Computed values

According to PET-OMat-S (machine-learned potential), TiCrN2 (R-3m) has a unit cell volume (hexagonal axes) of 109.7 Å³ and a number of formula units Z of 3.
According to DFT (PBEsol), GeSi4C5 (I-4) has a volume of the unit cell of 214.2 Å³, a number of formula units Z of 2 and a volume per atom of 10.71 Å³.
At the hybrid DFT (HSE06) level, YNaOS (R-3m) shows a unit-cell volume (hexagonal axes, Z = 6) of 431.4 Å³.
According to RPBE, NaCl-type TmAs has a conventional cell volume (8 atoms) of 194.5 Å³ and a volume per atom of 24.31 Å³.
According to PET-OMAD-S (machine-learned potential), HfHgSe2 (R-3m) has a volume of the unit cell (hexagonal axes, 12 atoms) of 340.2 Å³ and a volume per atom of 28.35 Å³.
According to rigid-ion Morse (force field), ZrSnGe2O8 (P-1) has a volume of the conventional unit cell (Z = 1) of 120.8 Å³.
According to r2SCAN+rVV10, NbGaGe (Cmcm) has a unit-cell volume (Z = 4) of 193.7 Å³ and a volume per atom of 16.14 Å³.
According to DFT (r2SCAN), Zr2TiZn (P4/mmm) has a unit-cell volume of 76.64 Å³ and a number of formula units Z of 1.
According to BEEF-vdW, CuSn5 (Cmmm) has a cell volume V of 309.1 Å³ and a number of formula units Z of 2.
According to optB86b-vdW, MnCo5Pt2 (I4/mmm) has a unit-cell volume (Z = 2) of 194.1 Å³ and a volume per atom of 12.13 Å³.
At the DFT (LDA) level, SiS2 (P3221) shows a volume of the unit cell of 181.7 Å³ and a number of formula units Z of 3.
According to WC, TaPt3 (Pm-3m) has a unit-cell volume (4 atoms) of 62.10 Å³ and a volume per atom of 15.53 Å³.
At the DFT (LDA) level, ScAlN2 (C2/m) shows a unit-cell volume of 153.2 Å³ and a number of atoms in the cell of 16.
At the DFT (PBEsol) level, MnAg5 (Cmmm) shows a unit cell volume (Z = 2) of 196.2 Å³.
According to HISS+SOC, La2Rh3Pt (R-3m) has a unit-cell volume (hexagonal axes) of 336.1 Å³ and a number of formula units Z of 3.
At the r2SCAN+rVV10 level, Ag5HgIn2 (Amm2) shows a cell volume (16 atoms) of 298.2 Å³.
At the hybrid DFT (HSE06) level, SrGe2O5 (Pbam) shows a volume of the conventional unit cell of 369.9 Å³ and a number of formula units Z of 4.
At the DFT (PBEsol) level, Sn4Hg2S3Te3 (Pm) shows a cell volume V of 343.3 Å³ and a number of formula units Z of 1.
According to hybrid DFT (HSE06), SnPbSeTe (Pmm2) has a volume of the unit cell of 129.0 Å³ and a number of atoms in the cell of 4.
At the DFT (r2SCAN) level, NaCl-type NaBr shows a unit cell volume (Z = 4) of 208.7 Å³.
At the r2SCAN+rVV10 level, Fr2MgSnTe4 (I-42m) shows a unit cell volume (16 atoms) of 644.6 Å³.
According to BEEF-vdW, cotunnite-type CaH2 (Pnma) has a unit cell volume of 146.6 Å³, a number of formula units Z of 4 and a volume per atom of 12.22 Å³.
According to DFT (PBE), Ni4GeSi3 (Pm) has a cell volume V of 100.9 Å³ and a number of formula units Z of 1.
According to DFT (r2SCAN), NbSi2 (Cmcm) has a unit cell volume of 180.1 Å³ and a number of formula units Z of 4.